Compound	Space group	System	Theory	Remark	Defect formation enthalpy with the Fermi energy at midgap [eV]
TlVO(SO4)2	P2_12_12_1	chlorine substituting for oxygen, lattice site 4a (0.21 0.23 0.62), growth environment most favourable for its incorporation	r²SCAN with HSE06 band edges	further charges may be stable	1.20
TeO3	R-3c	Te vacancy, in equilibrium with the phases into which the crystal would decompose	r²SCAN with HSE06 band edges	-	6.52
ordered Mg0.8Hg0.2S	R3m	vacant sulfur site, lattice site 3a (0 0 0.95), growth environment most favourable for its incorporation	r²SCAN with HSE06 band edges	further charges may be stable	0.85
BaCu2GeS4	P3_121	potassium substituting for barium, Δμ at the growth limit of lowest defect ΔH_f	r²SCAN with HSE06 band edges	-	-0.09
Zn2Si2SbAs3	C2	lithium substituting for zinc, Δμ at the growth limit of lowest defect ΔH_f	r²SCAN with HSE06 band edges	-	0.54
ZnAu2F8	P2_1/c	aluminum substituting for zinc, Δμ at the growth limit of lowest defect ΔH_f	r²SCAN with HSE06 band edges	further charges may be stable	0.79
copper selenophosphate	I-42m	lithium interstitial, Δμ at the growth limit of lowest defect ΔH_f	r²SCAN with HSE06 band edges	further charges may be stable	1.25
ordered In0.5Ga1.5O3	P-1	interstitial gallium, Δμ at the growth limit of lowest defect ΔH_f	r²SCAN with HSE06 band edges	further charges may be stable	-0.26
Ba(ClO3)2·H2O	C2/c	fluorine substituting for oxygen, 4e (0, 0.8, 0.25), μ_i from equilibrium with the host's decomposition phases	r²SCAN with HSE06 band edges	further charges may be stable	2.90
BaB2Se4	Cc	potassium substituting for barium, Δμ at the growth limit of lowest defect ΔH_f	r²SCAN+rVV10 with HSE06 band edges	further charges may be stable	-0.20
Cd4Te3S	Pmn21	Te vacancy, site 2a at 0 0.16 0.62, in the growth that favours it most	r²SCAN+rVV10 with HSE06 band edges	further charges may be stable	1.58
orthorhombic SiS2	Ibam	Al on Si's site, in the growth that favours it most	r²SCAN+rVV10 with HSE06 band edges	-	0.26
Be2Ge2AsP3	C2	hydrogen interstitial, Δμ at the growth limit of lowest defect ΔH_f	r²SCAN with HSE06 band edges	-	1.92
BaAgSF	P4/nmm	chlorine substituting for sulfur, Δμ at the growth limit of lowest defect ΔH_f	r²SCAN with HSE06 band edges	further charges may be stable	1.22
BaLa2ZnS5	I4/mcm	vacant barium site, Δμ at the growth limit of lowest defect ΔH_f	r²SCAN with HSE06 band edges	further charges may be stable	1.40
Cd4Se3S	Pmn21	F on Se's site, site 4b at 0.25 0.33 0.12, in the growth that favours it most	r²SCAN+rVV10 with HSE06 band edges	further charges may be stable	0.66
AgScSe2	P-3m1	arsenic substituting for selenium, Δμ at the growth limit of lowest defect ΔH_f	r²SCAN with HSE06 band edges	-	1.06
Na2Ta4O11	R-3c	Ta on Na's site, in the growth that favours it most	r²SCAN with HSE06 band edges	further charges may be stable	-3.15
hexagonal germania	-	arsenic substituting for germanium, Δμ at the growth limit of lowest defect ΔH_f	r²SCAN with HSE06 band edges	-	-0.30
AuCl	I41/amd	S on Cl's site, in equilibrium with the phases into which the crystal would decompose	r²SCAN+rVV10 with HSE06 band edges	-	0.76
X2-Y2SiO5	C2/c	interstitial O, in the growth that favours it most	r²SCAN with HSE06 band edges	further charges may be stable	1.54
boron nitride	F-43m	carbon substituting for nitrogen, Δμ at the growth limit of lowest defect ΔH_f	r²SCAN with HSE06 band edges	further charges may be stable	0.73
NaY(PO4)F	C2/m	hydrogen interstitial, Δμ at the growth limit of lowest defect ΔH_f	r²SCAN with HSE06 band edges	-	1.71
marcasite-type ruthenium diantimonide	Pnnm	vacant antimony site, Δμ at the growth limit of lowest defect ΔH_f	r²SCAN with HSE06 band edges	further charges may be stable	3.11
CdBe2Se3	Fdd2	Cd vacancy, in the growth that favours it most	r²SCAN with HSE06 band edges	further charges may be stable	0.25
barium azide	P2_1/m	silicon substituting for nitrogen, 2e (0.35, 0.25, 0.89), μ_i from equilibrium with the host's decomposition phases	r²SCAN with HSE06 band edges	-	5.18
LaCuSe2	P2_1/c	vacant selenium site, 4e site at (0.41, 0.11, 0.72), most favorable growth conditions for the defect	r²SCAN with HSE06 band edges	further charges may be stable	2.88
RbSmMo2O8	Pbcn	fluorine substituting for oxygen, Wyckoff position 8d at (0.24, 0.41, 0.68), chemical potential limit that minimizes the defect formation energy	r²SCAN with HSE06 band edges	-	0.10
La6WO12	R-3	interstitial La, in the growth that favours it most	r²SCAN with HSE06 band edges	further charges may be stable	1.20
Sb2Se3	C2/m	Sb on Se's site, site 4i at 0.47 0 0.71, in the growth that favours it most	r²SCAN+rVV10 with HSE06 band edges	-	0.52
Cu2CdGeSe3S	Cm	vacant selenium site, lattice site 2a (0.63 0 0.21), growth environment most favourable for its incorporation	r²SCAN with HSE06 band edges	further charges may be stable	1.62
silver metasilicate	P2_12_12_1	chlorine substituting for oxygen, 4a site at x = 0.1, y = 0.94, z = 0.96, in equilibrium with the competing phases the host would decompose into	r²SCAN with HSE06 band edges	-	2.48